Computed values

With r2SCAN+rVV10, we obtain for Ga2SnBi [P21/m] an interband ε2 at 3 eV of 8.6 and an interband ε2 at 5 eV of 3.7.
With DFT-HSE06, we obtain for a vacancy on the Te sublattice in InAgTeSe [Cc] (remark: further charges may be stable) a (0/2+) charge transition level above the VBM of 0.25 eV and a (0/2+) charge transition level below the CBM of 0.67 eV.
With DFT-r2SCAN, we obtain for the (103) face of InY3S [Pnma] (remark: on (103), with the saddle 0.08 eV below the gas) a r2SCAN E_act for surface dissociation of H2 (gas-phase initial state) of 0 eV.
Calculations on SrSi3 [I4/mmm] with DFT-r2SCAN yield a calculated energy band gap of 0.00 eV.
With DFT-r2SCAN, we obtain for AlMoSc [Amm2] a 400–700 nm absorption cross section per volume of a sphere in water in the small-particle limit of 14 μm²/μm³ and a 700–1350 nm absorption cross section per volume of a sphere in water in the small-particle limit of 4.2 μm²/μm³.
Calculations on Sr2Zn4InAl3 [P-4m2] with DFT-r2SCAN yield an average volume of strontium atoms by Bader partitioning of 19.5 Å^3, an average volume of zinc atoms by Bader partitioning of 23.7 Å^3, an average volume of indium atoms by Bader partitioning of 25.9 Å^3 and an average volume of aluminum atoms by Bader partitioning of 18.1 Å^3.
With r2SCAN+SOC, we obtain for holes in C4H14F5InN2 [Ibam] (remark: The holes are so heavy that they may hop rather than move in bands, which the calculation assumes) a S (300 K, doping 1e+18 cm⁻³) of 791 μV K⁻¹, a S (300 K, doping 1e+19 cm⁻³) of 592 μV K⁻¹, a S (300 K, doping 1e+20 cm⁻³) of 394 μV K⁻¹ and a S (300 K, doping 1e+21 cm⁻³) of 198 μV K⁻¹.
With DFT-PBEsol, we obtain for ZrPbO4 [I41md] a c13 of 140.5 GPa, a c33 of 321.8 GPa, a c44 of 66.21 GPa, an isotropic Poisson ratio (VRH) of 0.327, a polycrystalline longitudinal elastic wave velocity vl of 5.897 km/s and a polycrystalline transverse sound velocity of 2.989 km/s.